Ti(AsO4)F (C2/c, #15) / r2SCAN / energy above hull: 0.0 meV/atom / cohesive energy: 5.20 eV/atom / density: 3.81 g/cm³